First-principles data

Pt3Cu (I4/mmm) by PBEsol => volume of the unit cell 113.7 Å³, number of atoms in the cell 8
Sr2Au5Zn5 (Pmmm) by r2SCAN => unit cell volume (12 atoms) 236.6 Å³, volume per atom 19.72 Å³
GdTa7O19 (P-6c2) by r2SCAN => volume of the conventional unit cell (54 atoms) 667.4 Å³, volume per atom 12.36 Å³
MnCoCuGe2 (Pmma) by PBEsol => volume of the unit cell (Z = 2) 127.7 Å³